Simulation summary

Ni2MoGa (P4/mmm) | r2SCAN | cell volume: 49.44 Å³ | number of formula units Z: 1
Cd3TeSe2 (Cc) | r2SCAN+rVV10 | cell volume: 727.9 Å³ | number of formula units Z: 4 | volume per atom: 30.33 Å³
NaAu2PO4 (I-42m) | PBEsol | cell volume (16 atoms): 212.7 Å³
PtB (Cmcm) | r2SCAN+rVV10 | unit cell volume (8 atoms): 85.75 Å³ | volume per atom: 10.72 Å³
InAl4P2N3 (R3m) | PET-OMat-S (machine-learned potential) | conventional cell volume (hexagonal axes, 30 atoms): 460.0 Å³
Li2SrSnS4 (I-42m) | r2SCAN | unit cell volume: 358.9 Å³ | number of formula units Z: 2
WCo5 (P-62m) | EAM (force field) | cell volume: 71.20 Å³ | number of atoms in the cell: 6
La5ScO9 (Cm) | PET-MAD-S 1.6 (machine-learned potential) | unit-cell volume (30 atoms): 475.9 Å³ | volume per atom: 15.86 Å³
AlB2-type ZrB2 (P6/mmm) | r2SCAN | unit-cell volume: 30.84 Å³ | number of atoms in the cell: 3 | volume per atom: 10.28 Å³
Hf5W (Cmmm) | WC | volume of the conventional unit cell: 245.7 Å³ | number of atoms in the cell: 12
Ag2GaAlS4 (C2) | r2SCAN+rVV10 | volume of the conventional unit cell: 337.3 Å³ | number of atoms in the cell: 16
In5GaAs3Sb3 (Pmm2) | WC | unit-cell volume: 370.7 Å³ | number of formula units Z: 1
CsY2BiO6 (R-3) | r2SCAN | volume of the conventional unit cell (hexagonal axes, Z = 3): 640.5 Å³
LiIn2Se3I (Cm) | r2SCAN+rVV10 | unit-cell volume (14 atoms): 415.1 Å³
EuIrSn2 (Cmcm) | r2SCAN | unit-cell volume (Z = 4): 370.6 Å³
HoPt3 (Pm-3m) | RPBE | volume of the conventional unit cell: 70.88 Å³ | number of atoms in the cell: 4
ScTaO4 (C2/c) | r2SCAN | cell volume (Z = 4): 264.0 Å³
calcite-type GaBO3 | LDA | volume of the unit cell (hexagonal axes, Z = 6): 253.6 Å³
HfSnSi2O8 (Immm) | PET-MAD-S 1.6+D3(BJ) (machine-learned potential) | volume of the unit cell: 238.2 Å³ | number of atoms in the cell: 24
TaNbC2 (P-6m2) | PET-OMat-S (machine-learned potential) | unit cell volume: 46.73 Å³ | number of formula units Z: 1
C6H8P2O4 (P21/c) | rVV10 | conventional cell volume (Z = 2): 467.3 Å³
LiAl2O2N (Cmc21) | r2SCAN+rVV10 | volume of the conventional unit cell: 241.2 Å³ | number of formula units Z: 4
MgSc2HfO6 (R-3) | r2SCAN | unit-cell volume (hexagonal axes): 360.7 Å³ | number of formula units Z: 3
GeBi2Te4 (R-3m) | rev-vdW-DF2 | conventional cell volume (hexagonal axes): 680.9 Å³ | number of formula units Z: 3 | volume per atom: 32.42 Å³